DFT results

At the r2SCAN level, tetragonal SrPd2GaSn in P4/nmm, #129 shows a Sr-4d N(EF) per eV per Sr atom of 0.54, a Pd-4d N(EF) per eV per Pd atom of 0.26, a Ga-4s N(EF) per eV per Ga atom of 0.043, a Ga-4p N(EF) per eV per Ga atom of 0.73, a Sn-5s N(EF) per eV per Sn atom of 0.067 and a Sn-5p N(EF) per eV per Sn atom of 0.62.
According to r2SCAN, hexagonal CrSi2 (uniaxially strained by -3.6% along [0001], zero transverse strain) has an E_strained − E_unstrained of 23.96 meV per atom and an applied uniaxial stress (σ > 0 for tension) of -19.39 GPa.
At the r2SCAN level, GdMnSi in P4/nmm shows a CIE L* of 74, a CIELAB red-green coordinate a* of -1, a color parameter b* of 2 and a metric chroma C*ab of 2.
According to r2SCAN, orthorhombic SrCa2Rh6P6 in Immm, #71 has an interband imaginary permittivity ε″ at 3 eV of 11 and an interband imaginary permittivity ε″ at 5 eV of 6.1.
According to r²SCAN+rVV10, amorphous Ge40Se28S32 (at.%) (remark: a learned potential made the glass; this method failed its lab check; its conductivities tend to be low) has a kAF (T = 600 K) of 0.205 W m-1 K-1.
According to r²SCAN+rVV10, tetragonal Ba2CaTe2 in P4/mbm, #127 has a Fermi-level density of states g(EF) in the presence of SOC of 0.14 per eV per atom.
According to r2SCAN, orthorhombic YIr2Al4 in Pnma, #62 has a formation enthalpy of -0.86 eV/atom.
At the OFR2 level, SrAuIn2Ge in I4mm (-0.5% uniaxial strain along [110]) shows an electronic density of states near the Fermi level (within about 0.2 eV) of 0.245 states/eV per atom, an E_strained − E_unstrained of 0.086 meV per atom and an applied uniaxial stress (σ > 0 for tension) of -0.400 GPa.